According to r2SCAN+U, Fe5(BO3)4 [P-1] has a cell volume (21 atoms) of 208.5 Å³.
According to PBE, tetragonal CsPbLuF6 [I4mm] has a volume of the conventional unit cell (18 atoms) of 370.1 Å³.
According to r2SCAN0, cubic Cu4SeO [P-43m] has a cell volume V (6 atoms) of 104.7 Å³.
At the EAM (force field) level, tetragonal TaW5Mo4 [P4/mmm] shows a conventional cell volume of 160.5 Å³ and a number of formula units Z of 1.
According to LDA, trigonal CoAuGa3 [P3m1] has a cell volume V (5 atoms) of 74.24 Å³ and a volume per atom of 14.85 Å³.
At the r²SCAN level, TaNbAsP [Cm] shows a unit-cell volume of 266.4 Å³ and a number of atoms in the cell of 16.
At the MACE-MPA-0 (machine-learned potential) level, In4Ga2AlAs7 [C2] shows a cell volume (28 atoms) of 755.9 Å³.
According to PBEsol, rhombohedral Li3VS3Se [R3m] has a unit cell volume (hexagonal axes, 24 atoms) of 627.8 Å³.
At the vdW-DF3-opt1 level, BaMgO2 [P4/nmm] shows a cell volume V of 120.2 Å³ and a number of atoms in the cell of 8.
According to rVV10, hexagonal Hf6FeSe2 [P-62m] has a conventional cell volume (Z = 1) of 173.4 Å³ and a volume per atom of 19.26 Å³.
According to PET-OMat-S (machine-learned potential), rhombohedral Sr2Au3Sn [R-3m] has a unit cell volume (hexagonal axes) of 448.2 Å³ and a number of formula units Z of 3.
According to r2SCAN+rVV10, orthorhombic GaBiO4 [Cmmm] has a cell volume (12 atoms) of 141.6 Å³.
According to OFR2, Tl3AsS4 [Pnma] has a cell volume (32 atoms) of 868.5 Å³.
At the r²SCAN level, orthorhombic ordered Ti0.5Zr0.5O2 [Cmmm] shows a cell volume V of 139.4 Å³ and a number of atoms in the cell of 12.
At the PET-OMat-S (machine-learned potential) level, orthorhombic ordered LaP0.2As0.8 [Immm] shows a volume of the conventional unit cell of 586.1 Å³ and a number of atoms in the cell of 20.
According to PET-MAD-S 1.6 (machine-learned potential), monoclinic Li2CdThTe4 [P2/m] has a unit cell volume (8 atoms) of 229.8 Å³ and a volume per atom of 28.72 Å³.
At the r2SCAN+rVV10 level, orthorhombic Rb2AgNbS4 [Fddd] shows a unit-cell volume (64 atoms) of 1854 Å³ and a volume per atom of 28.97 Å³.
According to r²SCAN, HfRhCuSi2 [I-4m2] has a unit cell volume (10 atoms) of 145.0 Å³ and a volume per atom of 14.50 Å³.
According to PBE, monoclinic KSb2 [C2/m] has a cell volume of 473.5 Å³ and a number of formula units Z of 4.
According to SevenNet-l3i5 (machine-learned potential), Sr2PdIn2Sn4 [I4/mmm] has a volume of the unit cell (Z = 2) of 497.0 Å³.
At the LDA level, tetragonal CuZn2ScSe4 [I-42m] shows a unit cell volume of 359.2 Å³ and a number of atoms in the cell of 16.
At the r²SCAN level, tetragonal YGeO [P4/nmm] shows a unit cell volume (6 atoms) of 111.0 Å³.
According to PBEsol, orthorhombic Ba3SrO4 [Cmmm] has a unit cell volume of 315.7 Å³ and a number of formula units Z of 2.
According to r²SCAN, Sm2Mg3Cd [P4/mmm] has a unit cell volume of 158.4 Å³, a number of formula units Z of 1 and a volume per atom of 26.40 Å³.